Calculated properties

crystal  symmetry  theory  volume of the unit cell (8 atoms) [Å³]
zinc-blende BP  #216  r2SCAN meta-GGA  93.36